First-principles data

[PBEsol+DMFT] orthorhombic ordered Ta0.5Nb0.5N (Pmma, no. 51), 1/1 superlattice: electronic heat capacity coefficient γ = 0.996 mJ/(mol K²)
[DFT (r2SCAN)] WAl6 (Cmcm): energy above hull = 125 meV/atom, cohesive energy = 4.25 eV/atom, states at Fermi level = 0.36 per eV per atom, unenhanced Sommerfeld coefficient = 6.02 mJ/(mol K²), density = 4.90 g/cm³, formation energy with spin-orbit coupling = -0.022 eV/atom
[DFT (r2SCAN)] monoclinic scandium zirconium indium nitride Sc2Zr4In3N3 (C2/c, no. 15): energy above hull = 8 meV/atom, cohesive energy = 5.65 eV/atom, states at Fermi level = 0.25 per eV per atom, unenhanced Sommerfeld coefficient = 7.1 mJ/(mol K²), density = 6.69 g/cm³
[DFT (r2SCAN)] tetragonal intermetallic MnPt9Cu2 (P4/mmm, no. 123): energy above hull = 3 meV/atom, cohesive energy = 5.44 eV/atom, states at Fermi level = 0.82 per eV per atom, unenhanced Sommerfeld coefficient = 23.0 mJ/(mol K²), density = 18.36 g/cm³, formation energy with spin-orbit coupling = -0.244 eV/atom